1. V3MoFe2 (P4/mmm): r²SCAN DOS at the Fermi level 0.73 per eV per atom
2. HfZrFe (C2/m): r²SCAN average volume per atom 18.8 Å³ per atom
3. Fe6Si2B (P-62m): PBEsol average volume per atom 10.4 Å³ per atom
4. Al5P3Sb2 (R3m): r²SCAN (remark: without LO-TO splitting) maximum zone-center phonon frequency (no LO-TO splitting) 450 cm-1
5. PbNi2GeO6 (R3): HSE06 calculated min. direct gap 1.65 eV, calculated electronic band gap Eg with SOC included 1.61 eV
6. Ca2PdGa6 (C2/m): r²SCAN reflectivity for light of wavelength 450 nm 62 %, reflectivity for light of wavelength 550 nm 65 %, reflectivity for light of wavelength 633 nm 64 %, reflectivity for light of wavelength 650 nm 64 %
7. Ta6W5Al (Immm): HSE06 calculated band gap 0.00 eV
8. TiNbWAl (P4mm): r²SCAN average volume per atom 16.5 Å³ per atom
9. SiAsSe3 (R-3): r2SCAN+rVV10 shifted to the HSE06 gap refractive index at 589 nm (E ⊥ c) 3.62, refractive index at 589 nm for light polarized along c 3.22
10. Ba2PdAu (Fm-3m): r²SCAN calculated band gap 0.00 eV
11. Ca2ScPt7Ge3 (I-4m2): r²SCAN avg. Bader charge (Ca) 1.46 e, avg. Bader charge (Sc) 1.74 e, avg. Bader charge (Pt) -0.81 e, avg. Bader charge (Ge) 0.35 e
12. YSc2N3 (P-3m1), interstitial Ag: a hydrogen-like model (on r2SCAN's band mass) (remark: a hydrogen-like estimate) donor level below the CBM 0.00 eV, ionization energy of the deepest defect level, measured from the nearer band edge 0.00 eV
13. Ta9MnFe10Sb10 (P-4m2): r2SCAN, from the Fermi surface mean plasma energy ħω_p 0.51 eV
14. NbRhPb (F-43m): WC directional harmonic mean hole mass ⟨1/mh*⟩⁻¹ 0.433 m0
15. Ag2ZnF5 (Cc): HSE06 maximum absolute local magnetic moment on Ag (atomic-sphere integration) 0.36 Bohr magnetons, maximum absolute local magnetic moment on F (atomic-sphere integration) 0.16 Bohr magnetons
16. BaLa5Ga3 (P6_3/mcm): r²SCAN average volume per atom 29.9 Å³ per atom